DFT results

1. Ba2Mg3In2 [C2/m, #12]: DFT-r2SCAN formation enthalpy -0.32 eV per atom